First-principles data

DFT (r2SCAN) gives HfZrBiAs (P-6m2) an avg. Bader vol. (Hf) of 15.4 Å3, an avg. Bader vol. (Zr) of 15.7 Å3, an avg. Bader vol. (Bi) of 33.7 Å3 and an avg. Bader vol. (As) of 26.3 Å3.

r²SCAN-L predicts that TaRhCoCu (F-43m) has a theoretical band-gap energy of 0.00 eV.

G₀W₀@r²SCAN (with r²SCAN's spin-orbit coupling added) gives Sc₄O₄(OH)₂Se (R-3m) a theoretical G0W0+SOC direct band gap of 3.38 eV and a theoretical difference between the direct and fundamental band gaps (G0W0+SOC) of 0.56 eV.

DFT (LDA) predicts that Sr₂MnO₂Cl₂ (I4/mmm) has a magnetic moment of 0.61 Bohr magnetons per atom.